Computed values

Ga1 O1 (P4<sub>1</sub>2<sub>1</sub>2) / DFT (r2SCAN) / largest longitudinal e: 0.00 C/m² / largest longitudinal d: 0.0 pC/N / largest shear d: 2.4 pC/N / size of hydrostatic d: 0.0 pC/N / largest longitudinal g: 0.0 mV m/N / largest thickness coupling k2: 0.0 %
O6 Sc1 V2 (Cm) / r2SCAN+U and HSE06 / largest longitudinal e: 2.18 C/m² / size of hydrostatic d: 4.7 pC/N / largest thickness coupling k2: 3.8 %
B5 Ca3 La3 O15 (P6<sub>3</sub>mc) / DFT (r2SCAN) / largest longitudinal e: 0.07 C/m² / largest longitudinal d: 0.4 pC/N / largest shear d: 0.9 pC/N / size of hydrostatic d: 0.3 pC/N / largest longitudinal g: 3.6 mV m/N / largest thickness coupling k2: 0.0 %
C10H24BrN2NaO5 (C2) / r2SCAN+rVV10 and r2SCAN / largest longitudinal e: 0.24 C/m² / size of hydrostatic d: 5.2 pC/N / largest thickness coupling k2: 5.6 % / largest clamped film e31f: 0.21 C/m² / largest harvesting figure: 1.1 GPa